Simulation summary

## orthorhombic TaTi2CoSi4 (space group Pmmm)
MS2 results
unit-cell volume (8 atoms): 111.0 Å³
volume per atom: 13.87 Å³

## trigonal TiV3C2P2 (space group P3m1)
PBEsol results
unit-cell volume (Z = 1): 88.83 Å³

## monoclinic Ca4Co4BCSi2 (space group C2/m)
HISS results
unit-cell volume: 407.6 Å³
number of atoms in the cell: 24
volume per atom: 16.98 Å³

## Ni7Zn (space group Fm-3m)
MACE-MPA-0 (machine-learned potential) results
unit-cell volume: 356.7 Å³
number of formula units Z: 4
volume per atom: 11.15 Å³

## Co4AgRu5 (space group P4/mmm)
r²SCAN results
remark: doubtful
unit-cell volume: 127.8 Å³
number of atoms in the cell: 10

## tetragonal KBaOsO4 (space group I4mm)
r²SCAN results
unit-cell volume: 206.5 Å³
number of atoms in the cell: 14

## orthorhombic Ca2Pb3Bi3 (space group Pmmm)
r²SCAN results
unit-cell volume (8 atoms): 243.6 Å³

## defect chalcopyrite CdGa2Se4 (space group I-4)
PBE results
unit-cell volume (Z = 2): 378.2 Å³

## YCu4Al (space group F-43m)
r²SCAN results
unit-cell volume (24 atoms): 352.3 Å³

## Cd2SeS (space group Cmmm)
HSE06 results
unit-cell volume (16 atoms): 458.3 Å³

## monoclinic GeSn3O8 (space group C2/m)
PET-OMAD-S (machine-learned potential) results
unit-cell volume: 274.7 Å³
number of formula units Z: 2

## orthorhombic ordered Ba0.25Ca0.75O (space group Cmmm)
rigid-ion Morse (force field) results
unit-cell volume (16 atoms): 243.9 Å³
volume per atom: 15.24 Å³

## tetragonal Pd2CuIn (space group P4/mmm)
SCAN results
unit-cell volume (4 atoms): 60.35 Å³

## MgCuAgZn6 (space group Cm)
PBEsol results
unit-cell volume (18 atoms): 258.7 Å³
volume per atom: 14.37 Å³

## L12 TaIr3 (space group Pm-3m)
vdW-DF-cx results
unit-cell volume (Z = 1): 59.01 Å³

## monoclinic Sc6As2Se3S (space group C2)
BEEF-vdW results
unit-cell volume: 488.9 Å³
number of formula units Z: 2

## trigonal Gd2PbAt2 (space group P-3m1)
r2SCAN+rVV10 results
unit-cell volume: 189.2 Å³
number of formula units Z: 1
volume per atom: 37.85 Å³

## hexagonal Y3MnAl3Sn2 (space group P-62m)
optPBE-vdW results
unit-cell volume: 198.3 Å³
number of formula units Z: 1

## triclinic Y13HfGe7Se7 (space group P-1)
HSE06 results
unit-cell volume (Z = 2): 1363 Å³

## tetragonal LaTi2Si2C (space group P4/mmm)
BEEF-vdW results
unit-cell volume (Z = 1): 101.8 Å³

## MgTiIrAl (space group F-43m)
r²SCAN results
unit-cell volume: 239.9 Å³
number of formula units Z: 4

## La2IrSn (space group I4/mmm)
r2SCAN+rVV10 results
unit-cell volume (8 atoms): 208.2 Å³

## rock-salt TlCl
r2SCAN+rVV10 results
unit-cell volume: 257.6 Å³
number of formula units Z: 4

## triclinic La4Sc3InO12 (space group P-1)
r²SCAN results
unit-cell volume: 271.2 Å³
number of atoms in the cell: 20

## monoclinic Ba4Cu2O3Se3 (space group Cm)
r2SCAN+D4 results
unit-cell volume (Z = 2): 562.4 Å³

## rhombohedral KCaCuF6 (space group R-3m)
r²SCAN results
unit-cell volume (hexagonal axes, Z = 6): 839.7 Å³

## triclinic Be2SiGeP3Sb (space group P1)
HSE06 results
unit-cell volume: 149.4 Å³
number of formula units Z: 1
volume per atom: 18.67 Å³

## trigonal Ca4O3 (space group P-3)
r²SCAN results
unit-cell volume: 1347 Å³
number of formula units Z: 11
volume per atom: 17.49 Å³

## NbAg4 (space group I4/m)
HSE06 results
unit-cell volume (10 atoms): 174.1 Å³

## cubic Rh7Co (space group Fm-3m)
MACE-MPA-0 (machine-learned potential) results
remark: not the ground state
unit-cell volume: 446.0 Å³
number of atoms in the cell: 32

## orthorhombic TaIrBe (space group Pnma)
PBEsol results
unit-cell volume: 157.7 Å³
number of formula units Z: 4
volume per atom: 13.14 Å³

## tetragonal Y2SnS (space group I4_1/amd)
r²SCAN results
unit-cell volume: 415.7 Å³
number of formula units Z: 4